formula  space group  case  functional  calculated band gap [eV]
MoPtNi2  I4/mmm  (100) surface, 3.7 Å film  HSE06  0.00